Calculated properties

tetragonal PbTiO3 (100) on an AlInP2 (100) [zincblende (110)] substrate was studied in r2SCAN+rVV10, where its W_sep equals 1.06 J/m², its minimum interfacial distance equals 1.84 Å and its interface dipole Δ equals -1.13 eV.
Immm Nb3B4(001) on P42/mnm TiO2(100) was studied in r2SCAN+rVV10 (remark: this method failed a lab check: work of separation), where its W_sep equals 2.35 J/m².
Within r2SCAN+rVV10, TiTc (111) on a NdB6 (111) substrate is found to have a W_sep of 3.13 J/m², a minimum interfacial distance of 1.98 Å and a contact potential difference of 0.202 eV.
CaSO4 (100) on a CdCN2 (11-20) substrate was studied in r2SCAN+rVV10, where its W_sep equals 0.45 J/m², its minimum interfacial distance equals 2.29 Å and its interface dipole Δ equals 0.71 eV.
Within r2SCAN+rVV10, KCl (100) on a BaZnOS (010) substrate is found to have a W_sep of 0.268 J/m², a minimum interfacial distance of 3.05 Å and an interface dipole Δ of -1.43 eV.
Within r2SCAN+rVV10, ZnAl2O4 (100) on a Ba2ZnN2 (001) substrate is found to have a W_sep of 1.97 J/m², a minimum interfacial distance of 1.81 Å and an interface dipole Δ of 3.43 eV.
Within r2SCAN+rVV10, InGa3N4 (010) [wurtzite (11-20)] on a GaP (100) substrate is found to have a W_sep of 1.77 J/m², a minimum interfacial distance of 1.94 Å and an interface dipole Δ of 0.168 eV.
Within r2SCAN+rVV10, Au (111) on a Co2AlSi2 (0001) substrate is found to have a W_sep of 2.44 J/m², a minimum interfacial distance of 2.35 Å and a contact potential difference of 0.14 eV.
Within r2SCAN+rVV10, YPt3 (111) on a Bi2Te3 (0001) substrate (remark: this method failed a lab check: work of separation) is found to have a W_sep of 1.42 J/m².
the WC-terminated W2C (110)/Cu (001) interface was studied in r2SCAN+rVV10, where its W_sep equals 3.32 J/m², its W_adh (upper limit 2 × metal surface energy) equals 3.32 J/m², its equilibrium contact angle equals 50 degrees and its equilibrium interface separation deq equals 1.45 Å.
P-3m1 TiSe2(0001) on P6/mmm YSi2(10-11) was studied in r2SCAN+rVV10, where its W_sep equals 0.665 J/m², its minimum interfacial distance equals 2.51 Å and its contact potential difference equals 1.38 eV.
ZrRh3 (110) on a Bi2O2Se (103) substrate was studied in r2SCAN+rVV10 (remark: this method failed a lab check: work of separation), where its W_sep equals 2.21 J/m².